DFT results

- Nb₂PdPtGe₂ [Pmc2₁]: HSE unit cell volume (12 atoms) 189.4 Å³, volume per atom 15.78 Å³